Simulation summary

rhombohedral Cs2Rb2NaSnWO3F9 (#160) by derived from HSE06, and from the study of self-trapping (r²SCAN, with the carrier's self-interaction removed), with any spin-orbit correction → calculated band gap (including any spin-orbit correction) minus the self-trapped electron level depth 1.37 eV